* pyrite-type FeTe2: MACE-MPA-0 (machine-learned potential) conventional cell volume (Z = 4) 243.8 Å³
* orthorhombic Na2AgF3 [#71]: GGA-PBEsol conventional cell volume 159.1 Å³, number of atoms in the cell 12
* trigonal Be2BiCl [#156]: RPBE+D3 conventional cell volume 84.17 Å³, number of formula units Z 1, volume per atom 21.04 Å³
* CoCr2SnO6 [R3]: r²SCAN+rVV10 conventional cell volume (hexagonal axes, 30 atoms) 310.1 Å³
* Cu4Co4Pt2MnNi [I4/mmm]: SOGGA11 conventional cell volume 312.2 Å³, number of atoms in the cell 24
* Li4La2BeSiO8 [P-42m]: HSE06 conventional cell volume 169.6 Å³, number of formula units Z 1, volume per atom 10.60 Å³
* Ge5Si [P3m1]: GFN1-xTB (tight binding) conventional cell volume 143.7 Å³, number of atoms in the cell 6
* rhombohedral In2RuFeO6 [#146]: GGA-PBEsol conventional cell volume (hexagonal axes, Z = 3) 339.8 Å³, volume per atom 11.33 Å³